{"compound": "cesium rubidium manganese chloride (CsRbMnCl4)", "space_group": "No. 11", "method": "r²SCAN+SOC", "magnetocrystalline anisotropy energy per unit volume [MJ/m³]": 0.0086, "anisotropy energy E_ani [meV per magnetic atom]": 0.012}
{"compound": "Sr2Mn3Sb2O2", "space_group": "No. 139", "method": "r²SCAN+SOC", "magnetocrystalline anisotropy energy per unit volume [MJ/m³]": 0.51, "anisotropy energy E_ani [meV per magnetic atom]": 0.19}
{"compound": "Sc2MgCo2 intermetallic", "space_group": "No. 71", "method": "r²SCAN+SOC", "magnetocrystalline anisotropy energy per unit volume [MJ/m³]": 0.089, "anisotropy energy E_ani [meV per magnetic atom]": 0.024}
{"compound": "CoNi12Rh3 intermetallic", "space_group": "No. 123", "method": "r²SCAN+SOC", "magnetocrystalline anisotropy energy per unit volume [MJ/m³]": -0.39, "anisotropy energy E_ani [meV per magnetic atom]": -0.034, "spin magnetization μ₀M [T]": 0.94}
{"compound": "LaFe3", "space_group": "R-3m", "method": "r²SCAN+SOC", "magnetocrystalline anisotropy energy per unit volume [MJ/m³]": -1.45, "anisotropy energy E_ani [meV per magnetic atom]": -0.20, "spin magnetization μ₀M [T]": 1.19}
{"compound": "FePt5 intermetallic", "space_group": "No. 189", "method": "r²SCAN+SOC", "magnetocrystalline anisotropy energy per unit volume [MJ/m³]": -5.05, "anisotropy energy E_ani [meV per magnetic atom]": -2.8, "spin magnetization μ₀M [T]": 0.69}
{"compound": "Mn4Co8GeSi3", "space_group": "R-3m", "method": "r²SCAN+SOC", "magnetocrystalline anisotropy energy per unit volume [MJ/m³]": 0.0059, "anisotropy energy E_ani [meV per magnetic atom]": 0.0005, "anisotropy field [T]": 0.011, "magnetic hardness parameter κ": 0.07, "upper bound on (BH)_max [kJ/m³]": 12, "spin magnetization μ₀M [T]": 1.32}
{"compound": "Mn3Pd5Sn2", "space_group": "R-3m", "method": "r²SCAN+SOC", "magnetocrystalline anisotropy energy per unit volume [MJ/m³]": -0.062, "anisotropy energy E_ani [meV per magnetic atom]": -0.021, "spin magnetization μ₀M [T]": 0.63}
{"compound": "La2FeAl intermetallic", "space_group": "No. 8", "method": "r²SCAN+SOC", "magnetocrystalline anisotropy energy per unit volume [MJ/m³]": 0.46, "anisotropy energy E_ani [meV per magnetic atom]": 0.32, "spin magnetization μ₀M [T]": 0.14}
{"compound": "strontium chromium fluoride (SrCrF4)", "space_group": "No. 140", "method": "r²SCAN+SOC", "magnetocrystalline anisotropy energy per unit volume [MJ/m³]": -0.38, "anisotropy energy E_ani [meV per magnetic atom]": -0.21, "spin magnetization μ₀M [T]": 0.53}
{"compound": "Ir2FeGa", "space_group": "P4/mmm", "method": "r²SCAN+SOC", "magnetocrystalline anisotropy energy per unit volume [MJ/m³]": 10.5, "anisotropy energy E_ani [meV per magnetic atom]": 3.6, "anisotropy field [T]": 28, "magnetic hardness parameter κ": 3.88, "upper bound on (BH)_max [kJ/m³]": 174, "spin magnetization μ₀M [T]": 0.94}
{"compound": "C10H8ClMnN3O2", "space_group": "No. 2", "method": "r²SCAN+SOC", "magnetocrystalline anisotropy energy per unit volume [MJ/m³]": 0.043, "anisotropy energy E_ani [meV per magnetic atom]": 0.071}
{"compound": "Hf2VMn3 intermetallic", "space_group": "No. 166", "method": "r²SCAN+SOC", "magnetocrystalline anisotropy energy per unit volume [MJ/m³]": 7.26, "anisotropy field [T]": 39, "magnetic hardness parameter κ": 6.53, "upper bound on (BH)_max [kJ/m³]": 43, "spin magnetization μ₀M [T]": 0.46}
{"compound": "barium chromium cobalt phosphide (BaCrCoP2)", "space_group": "No. 119", "method": "r²SCAN+SOC", "magnetocrystalline anisotropy energy per unit volume [MJ/m³]": -0.32, "anisotropy energy E_ani [meV per magnetic atom]": -0.095, "spin magnetization μ₀M [T]": 0.13}
{"compound": "VPd8Cu2", "space_group": "C2/m", "method": "r²SCAN+SOC", "magnetocrystalline anisotropy energy per unit volume [MJ/m³]": 0.12, "spin magnetization μ₀M [T]": 0.07}
{"compound": "Hf5MnSn2", "space_group": "I4/mcm", "method": "r²SCAN+SOC", "magnetocrystalline anisotropy energy per unit volume [MJ/m³]": -1.78, "anisotropy energy E_ani [meV per magnetic atom]": -1.9}
{"compound": "titanium manganese aluminum carbide (TiMn2AlC2)", "space_group": "No. 194", "method": "r²SCAN+SOC", "magnetocrystalline anisotropy energy per unit volume [MJ/m³]": -0.71, "anisotropy energy E_ani [meV per magnetic atom]": -0.14}
{"compound": "Sc3Ni8Ir intermetallic", "space_group": "No. 160", "method": "r²SCAN+SOC", "magnetocrystalline anisotropy energy per unit volume [MJ/m³]": 1.69, "anisotropy energy E_ani [meV per magnetic atom]": 0.18, "spin magnetization μ₀M [T]": 0.20}
{"compound": "Fe3Ir2", "space_group": "C2/m", "method": "r²SCAN+SOC", "magnetocrystalline anisotropy energy per unit volume [MJ/m³]": 15.1, "anisotropy energy E_ani [meV per magnetic atom]": 2.0}
{"compound": "Ti2Nb", "space_group": "I4/mmm", "method": "r²SCAN+SOC", "magnetocrystalline anisotropy energy per unit volume [MJ/m³]": -0.24, "anisotropy energy E_ani [meV per magnetic atom]": -0.040}
{"compound": "CrCo2Pd6 intermetallic", "space_group": "No. 69", "method": "r²SCAN+SOC", "magnetocrystalline anisotropy energy per unit volume [MJ/m³]": 0.71, "anisotropy energy E_ani [meV per magnetic atom]": 0.19, "spin magnetization μ₀M [T]": 0.16}
{"compound": "Hf2Co2Ir intermetallic", "space_group": "No. 127", "method": "r²SCAN+SOC", "magnetocrystalline anisotropy energy per unit volume [MJ/m³]": 2.32, "anisotropy energy E_ani [meV per magnetic atom]": 0.55}
{"compound": "Hf5Fe4Zn", "space_group": "P4/mmm", "method": "r²SCAN+SOC", "magnetocrystalline anisotropy energy per unit volume [MJ/m³]": 1.81, "anisotropy energy E_ani [meV per magnetic atom]": 0.45}
{"compound": "VPd9Zn2 intermetallic", "space_group": "No. 123", "method": "r²SCAN+SOC", "magnetocrystalline anisotropy energy per unit volume [MJ/m³]": -0.018, "anisotropy energy E_ani [meV per magnetic atom]": -0.020}